Fm-3m zirconium carbide (100) on top of P6_3/mmc potassium antimonide (0001) by r2SCAN+rVV10 → shortest film–substrate distance 2.99 Å, dipole potential step across the interface 1.67 eV